Cr₂NaCs₃Br₉ in P3̄m1 was studied in r2SCAN+U+rVV10, where its site-resolved magnetic moment (Cr) equals 3.28 μ_B.
CoPd7Se8 in P-4 (double counting: fixed, bands: pbesol, kelvin: 600) was studied in PBEsol+DMFT at 600 K with a fixed double counting, where its magnetic-ion contribution to the states at the poorer edge of the DMFT gap (0 if there is no gap or a wide band sets it) equals 0.00 %.
Within r2SCAN+U, Mn₂AgCl₆ in P3̄1m is found to have a Drude plasma frequency of 1.42 eV, a root-mean-square Fermi velocity of 1.91 ×10⁵ m/s, a product of resistivity and mean free path of 51.1 ×10⁻¹⁶ Ω m², a smallest intraband plasma frequency of 1.35 eV, an ωp,max of 1.55 eV and a ρ0λ along the best axis of 45.1 ×10⁻¹⁶ Ω m².
Within r2SCAN+rVV10, C₁₁H₁₂N₄S₂ in P1̄ is found to have a minimum hydrogen–nitrogen bond distance d_min of 1.03 Å, a minimum carbon–hydrogen bond distance d_min of 1.08 Å, a minimum carbon–nitrogen bond distance d_min of 1.29 Å, a closest N–N contact distance of 1.36 Å, a closest C–C contact distance of 1.38 Å and a minimum carbon–sulfur bond distance d_min of 1.69 Å.
Nb₅Ta₃ in P4/mmm was studied in r2SCAN+D3(BJ)+SOC, where its density of states N(E) averaged over approximately EF ± 0.2 eV equals 1.414 states/eV per atom.
cubic perovskite BaLiF₃ was studied in r2SCAN, where its ⟨q_Bader⟩(Li) equals 0.91 e, its ⟨q_Bader⟩(Ba) equals 1.71 e and its ⟨q_Bader⟩(F) equals -0.87 e.
I4/m Zr5Te4(110) on P63mc AlN(10-10) was studied in r2SCAN+rVV10 (remark: this method failed a lab check: work of separation), where its ideal work of separation (W_sep) equals 1.01 J/m2.
amorphous silicon magnesium oxynitride (Mg/(Si+Mg) = 0.09, N/(N+O) = 0.6) was studied in r2SCAN+rVV10 (remark: a learned potential made the glass), where its harmonic cV at 100 K equals 0.196 J g⁻¹ K⁻¹, its harmonic cV at 150 K equals 0.351 J g⁻¹ K⁻¹, its harmonic cV at 200 K equals 0.492 J g⁻¹ K⁻¹, its harmonic cV at 250 K equals 0.613 J g⁻¹ K⁻¹, its harmonic cV at room temperature equals 0.715 J g⁻¹ K⁻¹ and its harmonic cV at 400 K equals 0.868 J g⁻¹ K⁻¹.
Zn4Be12PoSe15 in R3m was studied in r2SCANh, where its calculated band gap including spin-orbit coupling equals 2.89 eV and its E_hull (compound itself excluded from the hull) equals 53 meV per atom.
Within HSE06, NbRuNiAl in F-43m (remark: without LO-TO splitting) is found to have a highest Γ-point phonon frequency of 298 1/cm.
Within r2SCAN, Co3B in Pnma is found to have an EFG tensor eigenvalue Vzz for B of -0.31 ×10²¹ V/m², an asymmetry parameter of the electric field gradient at B of 0.57, a size of the B NMR quadrupolar coupling CQ of 0.302 MHz and a highest NQR transition frequency for B of 0.159 MHz.
Within r2SCAN, La₃Si₅ in P6̄2c is found to have an EFG tensor eigenvalue Vzz for La of 2.22 ×10²¹ V/m², an asymmetry parameter of the electric field gradient at La of 0.11, a size of the La NMR quadrupolar coupling CQ of 11.0 MHz and a highest NQR transition frequency for La of 2.36 MHz.